Simulation summary

Within DFT (LDA), NaCdP (sodium cadmium phosphide) [P4/nmm] (remark: doubtful: the gap is so narrow that the bands may be inverted) is found to have a harmonic average of the effective mass of holes over crystal directions of 0.087 mₑ.

Within DFT (LDA), CuCd intermetallic [Pnma] is found to have a cell volume per atom of 14.6 Å3/atom.

A 2D form of AlGeTe₃ was studied in r²SCAN+D3(BJ), where its electron affinity χ equals 3.93 eV.

Within r²SCAN+rVV10, a cubic HfIr₃(100)/cubic HoN(100) junction is found to have a closest atomic contact across the interface of 2.30 Å and an interfacial dipole shift of 1.72 eV.

Within r²SCAN+U, CaV₂O₄ (calcium vanadium oxide) [P2₁/m] is found to have an electron band mass of 6.50 mₑ.

AgNiGaF₆ (silver nickel gallium fluoride) [P-31c] was studied in r²SCAN+U, where its heat capacity per unit mass at constant volume and 298 K equals 0.542 J g⁻¹ K⁻¹.

YZrTaN3 [P21/m] was studied in DFT (r2SCAN), where its nitrogen 2p occupation number per atom equals 4.1 and its DOS-weighted average of E − E_F over occupied N 2p states equals -4.52 eV.

Zr₃Au₂Al₇ intermetallic [R-3m] was studied in DFT (r2SCAN), where its real part of the dielectric constant at a wavelength of 633 nm equals 3.2 and its dielectric loss factor ε″ at 633 nm wavelength equals 27.

Within DFT (r2SCAN), MgMnInS₄ (magnesium manganese indium sulfide) [Imma] is found to have a magnitude of C_Q(Mn) of 8.43 MHz, a Mn NQR frequency ν_NQR (highest line) of 2.42 MHz, an electric field gradient V_zz at In of -2.79 ×10²¹ V/m², an EFG asymmetry parameter η at the In site of 0.22, a magnitude of C_Q(In) of 52.1 MHz and an In NQR frequency ν_NQR (highest line) of 8.65 MHz.

P213 RuGe(100) on P43212 ZnP2(001) was studied in r²SCAN+rVV10 with HSE06 band edges, where its VBO (film − the substrate) equals 1.01 eV and its CBO (film − the substrate) equals -0.565 eV.

Hg₂BeTe₃ (mercury beryllium telluride) [Cmc2₁] was studied in HSE06 + SOC, where its relaxation-time-normalized electrical conductivity of the undoped crystal at 600 K equals 0.00024 ×10¹⁸ per Ω m s and its relaxation-time-normalized electrical conductivity of the undoped crystal at 900 K equals 0.0094 ×10¹⁸ per Ω m s.

orthorhombic perovskite sodium nickel trifluoride was studied in r²SCAN+U, where its maximum phonon frequency equals 532 1/cm, its highest LO phonon frequency at Γ equals 532 1/cm, its mean vibrational frequency equals 259 1/cm, its Debye temperature from the mean lattice vibrational frequency equals 496 K, its widest phononic band gap equals 30 1/cm and its zero-point energy correction equals 48.1 meV/atom.

Within DFT (r2SCAN), Sc₃SiC [Cmcm] is found to have a Si local moment of -0.04 Bohr magnetons.

Within DFT (r2SCAN), CaLa₂Si₂S₂ [R-3m] is found to have an electrical resistivity of a square nanowire 8 nm wide at 300 K (r2SCAN, with any SOC correction) of 34.2 μΩ-cm, an electron Drude lifetime τ_D at T = 300 K from r2SCAN, with spin–orbit correction if any of 11.1 fs, a phonon-limited resistivity at 77 K from the Ziman formula (r2SCAN, including any spin-orbit correction) of 3.54 μΩ-cm, a plasma energy ħω_p calculated with r2SCAN, including any SOC shift of 3.80 eV, a (1/ρ)(dρ/dT) of the phonon-limited resistivity at 300 K in r2SCAN with any SOC correction of 0.401 % per K and a maximum-to-minimum directional resistivity ratio of 55.97.

Cs₂BeGeTe₄ [Fddd] was studied in r²SCAN+rVV10, where its calculated minimum vertical band gap in the presence of SOC equals 1.18 eV.

Ti2PdPtAl2 [P-6m2] was studied in DFT (r2SCAN), where its C11 equals 295 GPa, its C12 equals 132 GPa, its C13 equals 98.9 GPa, its C33 equals 205 GPa and its C44 equals 35.4 GPa.

Within Stillinger-Weber (force field), Cd₂HgSeTeS [C2] is found to have a v_t (polycrystal) of 1.971 km s⁻¹ and a Debye temperature derived from elastic moduli of 213.9 K.

Within DFT (r2SCAN), Zr2TaAu [Pmmm] is found to have an imaginary part of the interband dielectric function at 3 eV of 12 and an imaginary part of the interband dielectric function at 5 eV of 11.

Within DFT (r2SCAN), CsCl-type TiCu is found to have a N(E_F) of 0.42 per eV per atom.

Within r²SCAN+rVV10 with HSE06 band edges, Liᵢ in β-thorium(IV) chloride (remark: further charges may be stable) is found to have an ε(+/0) − E_v of 4.37 eV and an E_c − ε(+/0) of 0.94 eV.

Within DFT (r2SCAN), NiGa₇(BF₄)₈ [P1] (remark: the magnetic order is undecided) is found to have a net magnetic moment μ of 0.02 μB per atom.

Within DFT (r2SCAN), Y₆As₅ (yttrium arsenide) [C2/m] is found to have a cell volume per atom of 26.3 Å3/atom.

Sc4CuAgAu2 [R-3m] was studied in DFT (r2SCAN) (remark: metallic, and in good metals electrons carry most of the heat), where its B/G equals 2.55, its longitudinal sound velocity v_L equals 4.42 km s⁻¹, its transverse wave speed c_T equals 2.24 km s⁻¹, its average sound speed v_avg equals 2.51 km s⁻¹, its Debye characteristic temperature equals 281 K and its minimum lattice thermal conductivity κ_min equals 0.70 W/mK.

Within DFT (r2SCAN), the (1 0 2) surface plane of silver(I) disulfate (Ag₂S₂O₇) [P-1] is found to have a molecular H₂ adsorption energy (DFT, r2SCAN) of -0.20 eV.

Within r²SCAN+rVV10, Sn3SeS3 [P21/m] (at 300 K) is found to have a κ_L of 0.89 W/mK, a lattice thermal conductivity κ_l in the absence of isotopic disorder of 0.90 W/mK, a lattice thermal conductivity including grain-boundary scattering (100 nm grains) of 0.77 W/mK, a lattice thermal diffusivity of 0.59 mm²/s, a constant-volume volumetric heat capacity ρc_v of 1.50 MJ/(m³ K) and a C_v-weighted anharmonic phonon linewidth as % of frequency of 4.1.

the trigonal MgBr₂(0001)/hexagonal LaSeF(10-12) heterojunction, fit 2 was studied in r²SCAN+rVV10 with HSE06 band edges, where its VBO (film − the substrate) equals -2.89 eV and its CBO (film − the substrate) equals 0.123 eV.

Within DFT (r2SCAN), Ca₂ScPd₃ intermetallic [P4/mmm] is found to have a magnitude of C_Q(Sc) of 6.27 MHz and a Sc NQR frequency ν_NQR (highest line) of 1.34 MHz.

Within DFT (r2SCAN), YAuOTe [P4/nmm] is found to have a calculated VBM–CBM gap of 1.00 eV.

Within DFT (r2SCAN), the (1 0 1) surface plane of Cu₂MnTe₃ (copper manganese telluride) [Imm2] is found to have a surface energy per unit area of 0.28 J m-2.

Within hybrid DFT (HSE06), K₂GeP₂ [Ibam] is found to have a calculated VBM–CBM gap of 1.91 eV.

Within r²SCAN+rVV10, CdZnTeSe [I2₁2₁2₁] is found to have a Cd RMS displacement per axis at 0 K of 0.047 Å, a Zn RMS displacement per axis at 0 K of 0.050 Å, a Te RMS displacement per axis at 0 K of 0.040 Å and a Se RMS displacement per axis at 0 K of 0.045 Å.

P_Si in SiSeS [C2/m] was studied in r²SCAN+rVV10 with HSE06 band edges, where its ε(+/0) − E_v equals 1.52 eV, its E_c − ε(+/0) equals 1.62 eV, its ε(0/-) − E_v equals 2.00 eV and its E_c − ε(0/-) equals 1.14 eV.